DFT results

We ran r²SCAN on YMgPd5As2 [P4/mmm] and found that its yttrium 4d density of states at the Fermi energy per eV per yttrium atom is 0.36, its palladium 4d density of states at the Fermi energy per eV per palladium atom is 0.19, its arsenic 4s density of states at the Fermi energy per eV per arsenic atom is 0.043 and its arsenic 4p density of states at the Fermi energy per eV per arsenic atom is 0.20. We ran r²SCAN on CaPt₂AlSn [#129] and found that its calcium 3d density of states at the Fermi energy per eV per calcium atom is 0.40, its platinum 5d density of states at the Fermi energy per eV per platinum atom is 0.43, its aluminum 3p density of states at the Fermi energy per eV per aluminum atom is 0.50, its tin 5s density of states at the Fermi energy per eV per tin atom is 0.043 and its tin 5p density of states at the Fermi energy per eV per tin atom is 0.55. We ran r²SCAN on VCrNi₆ [#25] and found that its vanadium 3d density of states at the Fermi energy per eV per vanadium atom is 0.78, its chromium 3d density of states at the Fermi energy per eV per chromium atom is 1.32 and its nickel 3d density of states at the Fermi energy per eV per nickel atom is 0.71. When Ba₃YFe₂O₉ [#164] is calculated with r2SCAN+U, the barium 5d density of states at the Fermi energy per eV per barium atom is 0.004, the yttrium 4d density of states at the Fermi energy per eV per yttrium atom is 0.048, the iron 3d density of states at the Fermi energy per eV per iron atom is 0.19 and the oxygen 2p density of states at the Fermi energy per eV per oxygen atom is 0.21. We ran r²SCAN on Mg₆Ga₁₀Al [#162] and found that its gallium 4s density of states at the Fermi energy per eV per gallium atom is 0.11, its gallium 4p density of states at the Fermi energy per eV per gallium atom is 0.40 and its aluminum 3p density of states at the Fermi energy per eV per aluminum atom is 0.28. We ran r²SCAN on Ta₄NbW₃ [#47] and found that its tantalum 5d density of states at the Fermi energy per eV per tantalum atom is 0.65, its niobium 4d density of states at the Fermi energy per eV per niobium atom is 1.20 and its tungsten 5d density of states at the Fermi energy per eV per tungsten atom is 0.77. We ran r²SCAN on Hf₆Sn₂B [#189] and found that its hafnium 5d density of states at the Fermi energy per eV per hafnium atom is 0.55, its boron 2p density of states at the Fermi energy per eV per boron atom is 0.056, its tin 5s density of states at the Fermi energy per eV per tin atom is 0.005 and its tin 5p density of states at the Fermi energy per eV per tin atom is 0.11. We ran r²SCAN on YMgNi [#51] and found that its yttrium 4d density of states at the Fermi energy per eV per yttrium atom is 0.98 and its nickel 3d density of states at the Fermi energy per eV per nickel atom is 0.37.